First-principles data

Within DFT-r2SCAN, LaPd4Te2 (space group P42/mnm) is found to have a ΔEf of -0.81 eV atom⁻¹. Cd2MgS3 (space group P63mc) was studied in PET-OMat-S (machine-learned potential), where its ΔEf equals -0.90 eV atom⁻¹. Within r²SCAN+U, Sr2CoGe2O7 (space group P-421m) is found to have a volumetric mass density of 4.57 g/cm³ and a formation energy ΔEcp relative to the most competing phases of -13 meV/atom. Within DFT-r2SCAN, a (010)-oriented surface of Ba2In2O5 (space group Pmm2) (half a layer of InO termination above O) is found to have a surface energy γ of 1.28 J m⁻². Within DFT-r2SCAN, Bi4O5F2 (space group P-1) is found to have a mean Bader charge on bismuth atoms of 1.94 e, a mean Bader charge on oxygen atoms of -1.24 e and a mean Bader charge on fluorine atoms of -0.80 e. Br2F5 (space group P-1) was studied in r²SCAN+rVV10, where its ΔE(VB1–VB2) equals 0.08 eV. Sr2YPtO6 (space group P21/c) was studied in DFT-HSE06, where its computed Eg (direct) equals 0.98 eV. Within r²SCAN+rVV10, ZrB2 (10-11) on top of AgInO2 (01-12) (remark: this method failed a lab check: work of separation) is found to have an ideal work of separation (W_sep) of 2.74 J m⁻². Within DFT-r2SCAN, Y4Mg5Ni2 (space group P2/m) is found to have an imaginary part of the interband dielectric function at 3 eV of 9.5 and an imaginary part of the interband dielectric function at 5 eV of 4.2. Within r²SCAN+rVV10, Cs2N2F (space group C2/m) is found to have an elastic constant C46 of 7.7 GPa. A (110)-oriented surface of Ba4Ga4SnSe12 (space group P-421c) (Se termination above Ga, Se and Se, from the bulk band edges) was studied in DFT-HSE06, where its surface EA equals 3.59 eV. BaCuAl (space group Pnma) was studied in DFT-r2SCAN, where its bandwidth of hyperbolic dispersion equals 0.00 eV and its average interband dielectric loss factor ε″ over the 800–2500 nm band equals 34. Within DFT-r2SCAN, LaIr2GeP (space group P4/nmm) is found to have an ε1 at 633 nm of 0.73 and an imaginary part of the relative permittivity at 633 nm of 14. Within DFT-r2SCAN, Ag2CdO4 (space group I41/amd) (T = 300 K) is found to have a median phonon mean free path for heat conduction of 29 nm, a median phonon group velocity (heat-carrying modes) of 3.5 km/s and a median lifetime of heat-carrying phonons of 6.0 ps. Within PET-OMat-S (machine-learned potential), MoRu3 (space group Pmm2) (+2% axial strain in the [010] direction) is found to have a V/N of 14.4 Å³ per atom. MoNiAs (space group Pnma) was studied in DFT-r2SCAN, where its average volume of molybdenum atoms by Bader partitioning equals 14.4 Å³, its average volume of nickel atoms by Bader partitioning equals 10.9 Å³ and its average volume of arsenic atoms by Bader partitioning equals 15.1 Å³. A (111)-oriented surface of ZrCu4Ag (space group F-43m) (3 Cu termination above Ag) was studied in DFT-r2SCAN, where its work function φ equals 4.23 eV. Within PBEsol+DMFT at 600 K, MnV2TeO7 (space group P-1) is found to have a share of the density of states projected onto magnetic ions at the poorer gap edge in dynamical mean-field theory (0 if there is no gap or a wide band sets it) of 42 %. Within DD-r²SCANH with spin-orbit coupling, ZnAl2S4 (space group Fd-3m) is found to have a computed band gap of 3.91 eV. Measurements on ZnAl2S4 (Fd-3m) find a band gap of 3.42 eV (spinel). Within r²SCAN+U, Ag3NiPd3O8 (space group C2/m) is found to have a magnetic moment per atom of 0.12 μB/atom. Sr2PrSbO6 (space group P21/c) was studied in DFT-r2SCAN, where its density-of-states mass of conduction electrons equals 0.60 mₑ, its effective density of states at the conduction band edge at 300 K equals 1.2e+19 per cm³, its CB1–CB2 separation equals 0.10 eV, its effective mass of holes equals 4.3 mₑ, its mh* (DOS) equals 8.9 mₑ and its effective density of states in the valence band at 300 K equals 6.6e+20 per cm³. Within DFT-r2SCAN, ordered Ba0.5Sr0.5TiN2 (space group P4mm) (T = 300 K) is found to have a percentage ratio of third-order to harmonic forces under classical thermal sampling of 14, a 100 × τ_4ph⁻¹/τ_total⁻¹ for heat-carrying modes of 7 and an off-diagonal contribution to lattice thermal conductivity in percent of 3. La2ScPt4Si3 (space group P-4m2) was studied in DFT-r2SCAN, where its N(EF) including spin-orbit coupling equals 0.65 per eV per atom and its spin-orbit-corrected cohesive energy E_coh equals 5.80 eV atom⁻¹. Within DFT-r2SCAN, Y3Zn2In (space group P4/mmm) (remark: metallic, and in good metals electrons carry most of the heat) is found to have a ratio of bulk to shear moduli (K/G) of 1.78, a longitudinal sound velocity vL of 4.36 km/s, a transverse sound velocity of 2.47 km/s, an average sound speed v_avg of 2.75 km/s, a θ_Debye of 284 K and a minimal lattice thermal conductivity (k_min) of 0.62 W/(m·K).